Computed values

r²SCAN run on ordered In₀.₇₅Al₀.₂₅N (No. 8) finished: Δa/a0 in percent at a ΔV/V0 of 1% = 0.32, percent change in lattice parameter b per 1% change in volume = 0.36, % change in c per 1% change in cell volume = 0.33
r²SCAN+rVV10 run on InCdPSe (No. 160) finished: Δa/a0 in percent at a ΔV/V0 of 1% = 0.35, % change in c per 1% change in cell volume = 0.31
r²SCAN run on RuSr₄O₆ (No. 167) finished: Δa/a0 in percent at a ΔV/V0 of 1% = 0.38, % change in c per 1% change in cell volume = 0.25
r²SCAN+rVV10 run on ZnSiSb₂ (No. 122) finished: Δa/a0 in percent at a ΔV/V0 of 1% = 0.34, % change in c per 1% change in cell volume = 0.32
r²SCAN run on Pd₃Se₂ (No. 155) finished: Δa/a0 in percent at a ΔV/V0 of 1% = 0.31, % change in c per 1% change in cell volume = 0.39
r²SCAN run on MoZnSr₂N₄ (No. 59) finished: Δa/a0 in percent at a ΔV/V0 of 1% = 0.37, percent change in lattice parameter b per 1% change in volume = 0.35, % change in c per 1% change in cell volume = 0.28
r²SCAN run on BiCa₂O₄ (No. 55) finished: Δa/a0 in percent at a ΔV/V0 of 1% = 0.26, percent change in lattice parameter b per 1% change in volume = 0.51, % change in c per 1% change in cell volume = 0.23
r²SCAN run on Sn₃AgZr₅ (No. 193) finished: Δa/a0 in percent at a ΔV/V0 of 1% = 0.32, % change in c per 1% change in cell volume = 0.36
r²SCAN run on karrooite (Ti₂MgO₅) (No. 63) finished: Δa/a0 in percent at a ΔV/V0 of 1% = 0.22, percent change in lattice parameter b per 1% change in volume = 0.33, % change in c per 1% change in cell volume = 0.45
r²SCAN+rVV10 run on ordered GeSe₀.₅S₀.₅ (No. 26) finished: Δa/a0 in percent at a ΔV/V0 of 1% = 0.00, percent change in lattice parameter b per 1% change in volume = 0.55, % change in c per 1% change in cell volume = 0.45
r²SCAN+rVV10 run on gamma-SeO₂ (No. 26) finished: Δa/a0 in percent at a ΔV/V0 of 1% = 0.13, percent change in lattice parameter b per 1% change in volume = 0.17, % change in c per 1% change in cell volume = 0.70
r²SCAN run on Ir₂SrGe₂ (No. 139) finished: Δa/a0 in percent at a ΔV/V0 of 1% = 0.19, % change in c per 1% change in cell volume = 0.62
r²SCAN+rVV10 run on Ge2Te2Se (Cmc21) finished: Δa/a0 in percent at a ΔV/V0 of 1% = 0.27, percent change in lattice parameter b per 1% change in volume = 0.37, % change in c per 1% change in cell volume = 0.36